| formula | symmetry | case | theory | remark | result |
|---|---|---|---|---|---|
| monoclinic CdCu2Se3SiTe | Cm, monoclinic | indium atom occupying a cadmium lattice site | r2SCAN with HSE06 band edges | - | no. of unpaired electrons for defect charge +1 0.00; no. of unpaired electrons for defect charge 0 1; no. of unpaired electrons for defect charge -1 0.00 |
| monoclinic Ag3ClS | P21, monoclinic | - | r2SCAN | - | density of states effective mass for electrons 0.29 m_0; effective DOS N_c (T = 300 K) 3.9e+18 per cm³; energy offset of the second conduction band from the first 1.07 eV; effective mass of a hole (m*_h) 1.2 m_0; hole density-of-states effective mass 2.2 m_0; valence-band effective DOS at 300 K 8.4e+19 per cm³ |
| tetragonal Al5MnNi2 | I4/mmm, tetragonal | - | PBEsol+SOC | - | DOS within ~0.2 eV of E_F 0.341 states/eV per atom; largest local magnetic moment (spin contribution) 2.342 Bohr magnetons; maximum on-site orbital magnetic moment (absolute value) 0.014 Bohr magnetons |
| tetragonal Rh2ScTi | P4/mmm, tetragonal | - | r2SCAN | - | electric field gradient (EFG) V_zz at scandium nuclei 1.34 ×10²¹ V/m²; electric field gradient asymmetry η at the scandium nucleus 0.00; magnitude of C_Q(Sc) 7.11 MHz; maximum scandium nuclear quadrupole resonance (NQR) frequency 1.52 MHz; electric field gradient (EFG) V_zz at titanium nuclei -0.53 ×10²¹ V/m²; electric field gradient asymmetry η at the titanium nucleus 0.00 |
| cubic GdRhTe | F-43m, cubic | - | Boltzmann equation in r2SCAN | - | average frequency-normalised phonon broadening at 300 K at the r2SCAN level 1.0 % |
| orthorhombic AlHfSi | Cmcm, orthorhombic | - | r2SCAN | - | electric field gradient (EFG) V_zz at hafnium nuclei -7.49 ×10²¹ V/m²; electric field gradient asymmetry η at the hafnium nucleus 0.61; magnitude of C_Q(Hf) 610 MHz; maximum hafnium nuclear quadrupole resonance (NQR) frequency 126 MHz; electric field gradient (EFG) V_zz at aluminum nuclei 0.07 ×10²¹ V/m²; electric field gradient asymmetry η at the aluminum nucleus 0.86 |
| monoclinic BiCr4O14Rb | P21/c, monoclinic | phosphorus atom occupying a chromium lattice site, crystallographic site 4e, x/a = 0.23, y/b = 0.05, z/c = 0.63 | r2SCAN with HSE06 band edges | - | zero-phonon line for electron capture in charge state 0 2.11 eV; avg. phonon energy (e⁻ capture at q = 0) 69 meV; full width at half maximum of the emission band at 300 K for electron capture at charge 0 0.61 eV |
| trigonal MgO6SiTe | P-31c, trigonal | - | r2SCAN | - | number of electrons in occupied 2p states per O atom 5.1; occupied O 2p band center relative to the valence band maximum -2.63 eV |
| cubic CuMgNbPt | F-43m, cubic | - | r2SCAN | - | DOS(E_F) (with SOC) 0.23 per eV per atom; spin-orbit-corrected cohesive energy E_coh 4.66 eV atom⁻¹ |
| non-crystalline Hf–La–O (27.6 at.% Hf, 6.9 at.% La and 65.5 at.% O) | - | - | r2SCAN+rVV10 | a learned potential made the glass | density 8.653 g/cm³; tensile modulus 135.803 GPa; avg. CN of cations 6.553; average distance between bonded atoms 2.200 Å; formation energy per atom -3.753 eV atom⁻¹ |
| monoclinic MoO6Pu | P21/c, monoclinic | - | r2SCAN+U | - | maximum spin moment within an atomic sphere 1.63 Bohr magnetons; energy difference E_non-AM − E_AM between the most stable non-altermagnetic and altermagnetic orders -0.8 meV per magnetic atom |
| orthorhombic Al4AuRu3 | Pmmm, orthorhombic | - | PET-MAD-S 1.6 (machine-learned potential) | without LO-TO splitting | maximum zone-center phonon frequency (no LO-TO splitting) 370 cm⁻¹ |
| Li2BaCaSb2 | P-3m1 | - | vdW-DF3-opt2 | - | G_VRH 29.06 GPa; aggregate Young's modulus Y (VRH) 68.81 GPa; second-order elastic constant C11 80.49 GPa; second-order elastic constant C12 14.91 GPa; second-order elastic constant C13 19.22 GPa |
| orthorhombic Ni3Sc5 | Pnma, orthorhombic | - | r2SCAN | - | mean atomic volume 18.0 A^3/atom |
| BaSr2Ga4 | Immm | - | r2SCAN | - | Ba 5d PDOS at E_F (states/eV/Ba atom) 0.67; Sr 4d PDOS at E_F (states/eV/Sr atom) 0.57; Ga 4s PDOS at E_F (states/eV/Ga atom) 0.008; Ga 4p PDOS at E_F (states/eV/Ga atom) 0.78 |
| cubic Ba21Bi8Br18 | Fm-3m, cubic | - | r2SCAN | - | ΔH_f -1.96 eV atom⁻¹ |
| tetragonal Ni4Sb4TiZr2 | I-42m, tetragonal | - | r2SCAN | - | calculated bandgap energy 0.65 eV |
| LaIrAsO | P4/nmm | - | r2SCAN | - | compression modulus 112 GPa |
| CuAlBr4 | P-42c | - | r2SCAN+rVV10 | - | vibrational free energy F_vib at T = 50 K 26 meV/atom; vibrational free energy F_vib at T = 100 K 19 meV/atom; vibrational free energy F_vib at T = 200 K -9 meV/atom; vibrational free energy F_vib at T = 298 K -47 meV/atom; vibrational free energy F_vib at T = 600 K -207 meV/atom; vibrational free energy F_vib at T = 1000 K -479 meV/atom |
| cubic BaNaSbZn | F-43m, cubic | - | HSE06 | - | calculated minimum vertical band gap 1.209 eV; G_VRH 11.78 GPa; aggregate Young's modulus Y (VRH) 30.57 GPa; second-order elastic constant C11 43.86 GPa; second-order elastic constant C12 15.90 GPa; second-order elastic constant C44 10.50 GPa |
| P41212 Ti5Si4(001) on Pm-3m FeNi3(100) | - | - | r2SCAN+rVV10 | - | work of separation 4.60 J/m2; d_min (film–substrate) 2.21 Å; ΔΦ (film relative to the substrate) -0.37 eV |
| monoclinic Ca2MoO8W | P2/c, monoclinic | superlattice period 2 + 2 | r2SCAN | - | ΔH_f -2.83 eV atom⁻¹ |
| β-Al1.25In0.5Ga0.25O3/β-Al0.5Ga1.5O3 on β-Ga2O3(010) | - | - | a dielectric-dependent hybrid + spin-orbit coupling | - | conduction band discontinuity ΔE_c (positive if higher in the second layer) 0.063 eV; calculated band gap of the first layer 5.590 eV; calculated band gap of the second layer 5.440 eV |
| podlesnoite (BaC2Ca2F2O6) | - | - | r2SCAN | - | Fröhlich polaron constant α of conduction electrons 6.23; α_h 10.9; average LO phonon energy 46 meV |
| CsLaP4O12 | P21 | - | r2SCAN | signs depend on the cell's orientation | Pockels tensor component r43 (electronic part) 0.11 pm/V; Pockels tensor component r32 (electronic part) 0.11 pm/V; Pockels tensor component r12 (electronic part) -0.06 pm/V; Pockels tensor component r41 (electronic part) -0.02 pm/V; Pockels tensor component r22 (electronic part) -0.26 pm/V; Pockels tensor component r63 (electronic part) -0.02 pm/V |
| orthorhombic Ge2Si2TaTi3 | Pmm2, orthorhombic | niobium atom occupying a tantalum lattice site, site fraction 1/4 | HSE06 | doubtful: it includes the strain energy of another functional's geometry | substitutional energy -0.31 eV |
| trigonal F6KPtTl | P-31c, trigonal | - | r2SCAN | - | hole effective mass m_h* in the (001) plane 1.8 m_0; hole eff. mass (c direction) 2.0 m_0 |
| Ti3Mg2 | R-3m | -0.8% biaxial strain in the (0001) plane | PBEsol+DMFT | - | largest persistent d-electron local moment in the paramagnet 0.656 Bohr magnetons; largest instantaneous d-shell magnetic moment 1.846 Bohr magnetons; ratio of the quasiparticle effective mass to the band mass 1.491 |
| Sr2LuReO6 | P-1 | - | r2SCAN | - | ΔH_f -2.91 eV atom⁻¹ |
| rhombohedral I6O18PtRb2 | R-3, rhombohedral | - | r2SCAN | - | averaged Rb self-IFC 41 N/m; averaged Pt self-IFC 680 N/m; averaged I self-IFC 563 N/m; averaged O self-IFC 218 N/m |
| monoclinic GaO3Sc | C2/c, monoclinic | - | r2SCAN | - | lattice dilation term of the bandgap temperature coefficient at 300 K -0.11 meV/K; thermal-expansion term of the zero-point band-gap renormalisation -46 meV; thermal expansion contribution to the band gap renormalization at 300 K (including zero-point expansion) -62 meV |
| Ca3CoIn3Sn2 | P-62m | - | HSE06 | - | calculated bandgap energy 0.00 eV |